We ran HSE06 on C on O's site in amorphous ZrSiO4 (remark: this method failed its lab check; a learned potential made the glass) and found that its standard deviation over sites of the 0/-2 transition level above the valence band edge is 0.39 eV and its standard deviation over sites of the +1/-2 transition level above the valence band edge is 0.36 eV.
We ran HSE06 on an O vacancy defect in melt-quenched amorphous Al₄₂.₈₆O₄₂.₈₆N₁₄.₂₉ (remark: this method failed its lab check in oxides; a learned potential made the glass; often metastable) and found that its standard deviation over sites of the 0/-1 transition level above the valence band edge is 0.44 eV, its standard deviation over sites of the -1/-2 transition level above the valence band edge is 0.30 eV and its standard deviation over sites of the 0/-2 transition level above the valence band edge is 0.31 eV.
We ran HSE06 on a Ca substitutional on La in melt-quenched amorphous La₄₀O₆₀ (remark: this method failed its lab check; a learned potential made the glass) and found that its standard deviation over sites of the 0/-1 transition level above the valence band edge is 0.08 eV.
We ran HSE06 on an In substitutional on Al in melt-quenched amorphous Zr₁₈.₁₈Al₁₈.₁₈O₆₃.₆₄ (remark: this method failed its lab check; a learned potential made the glass) and found that its standard deviation over sites of the 0/-1 transition level above the valence band edge is 0.34 eV, its standard deviation over sites of the -1/-2 transition level above the valence band edge is 0.37 eV and its standard deviation over sites of the 0/-2 transition level above the valence band edge is 0.26 eV.